Calculated properties

Crystal	Space group	Functional	Total moment μ_tot [μB per formula unit]
BiCd2AlO6	R3	DFT-r2SCAN	0.00